Simulation summary

| formula | space group | method | volume of the conventional unit cell [Å³] | number of formula units Z |
|---|---|---|---|---|
| monoclinic AuCuZn4 | C2/m, #12 | PET-OMat-S (machine-learned potential) | 176.3 | 2 |